| crystal | space group | system | method | remark | result | experiment |
|---|---|---|---|---|---|---|
| BiAgTe2 | R-3m | - | r2SCAN+rVV10 | - | shear modulus 21 GPa; Young's modulus E 57 GPa | - |
| OsSbSe | P21/c | elements: metals | r2SCAN+rVV10 | - | ΔE for the lowest-energy site swap of two unlike atoms 5.51 eV | - |
| orthorhombic NiGe | Pnma | (001)-plane biaxial strain: -2% | HSE06 | - | lowest q = 0 optical phonon frequency ν_opt (minus sign if imaginary) 109.0 1/cm | - |
| GaInN2 | Pna21 | - | derived from HSE06 and from an estimate of the branch point (r2SCAN+rVV10) | - | shifted CNL position E_CNL − EC 0.20 eV | - |
| Cr5Se6S2 | P-3m1 | - | r2SCAN | - | ratio of the second-largest to the largest principal plasma energy 1; solar absorptance of a flat surface 64 %; light transmittance τv of a layer of thickness 10 nm under daylight illumination 41 %; −ε′/ε″ (633 nm) 0.00; spectral reflectance at 633 nm 38 %; polarised reflectance contrast ΔR at 633 nm 9 points | - |
| Ga4NbTi5 | P4/mmm | - | r2SCAN | - | number of 4p electrons per gallium atom in filled states 2.4; occupied Ga 4p band center relative to the Fermi level -3.00 eV | - |
| α-NbO2 | I41/a | - | MN12-SX | - | calculated E_gap 1.69 eV | band gap = 0.88 eV |
| La10Se19 | P42/n | I_{Se}, Wyckoff 2a (0.25, 0.25, 0.25), at the chemical potential limit that most favors the defect | r2SCAN+rVV10 with HSE06 band edges | - | defect formation energy at mid-gap 0.85 eV | - |
| Ag3NO3Se | R3c | - | r2SCAN | - | cell volume per atom 14.9 A^3/atom | - |
| ferroelectric CsH2AsO4 | - | negative charge carriers (e⁻) | HSE06 + SOC | - | thermoelectric power at 600 K and a carrier density of 1e+18 cm⁻³ -492 μV K⁻¹; thermoelectric power at 600 K and a carrier density of 1e+19 cm⁻³ -296 μV K⁻¹; thermoelectric power at 600 K and a carrier density of 1e+20 cm⁻³ -123 μV K⁻¹ | - |
| Ga7Ir2Sc | I4/mmm | - | r2SCAN | - | ratio of absorption cross-section to particle volume for a small sphere suspended in water at wavelengths of 400 to 700 nm 17 μm²/μm³; ratio of absorption cross-section to particle volume for a small sphere suspended in water at wavelengths of 700 to 1350 nm 6.0 μm²/μm³ | - |
| W2U2Cs2O13 | P-1 | - | r2SCAN | - | elastic modulus c24 -4.2 GPa; elastic modulus c25 -1.9 GPa; elastic modulus c26 -26.1 GPa; elastic modulus c34 0.0 GPa; elastic modulus c35 -7.8 GPa; elastic modulus c36 -9.1 GPa | - |
| In2NaKI2Br2 | P2/m | - | SCAN | doubtful: it includes the strain energy of another functional's geometry | enthalpy of mixing ΔH_mix from the P2/m end members KNaIn2I4 and KNaIn2Br4 10.73 meV per atom | - |
| Sc2SiGeTe6 | R3 | - | r2SCAN+D3(BJ) | - | lowest q = 0 optical phonon frequency ν_opt (minus sign if imaginary) 61.02 1/cm | - |
| Sb8Se3S9 | P-1 | Se_{i} | HSE06 | further charges may be stable | (+4/+2) level relative to the valence band maximum 0.38 eV; (+4/+2) level's depth below the conduction band minimum 1.30 eV | - |
| C12H8Ag2N8O6 | C2/c | - | r2SCAN+rVV10 shifted to the HSE06 gap | - | calculated absorption onset energy minus bandgap 0.04 eV; lowest photon energy with direct absorption coefficient α_dir ≥ 10 μm⁻¹ 3.21 eV; α at 589 nm (direct transitions only) 0.00 per μm; ideal PCE at 0.5 μm absorber thickness (direct transitions only) 13.2 % | - |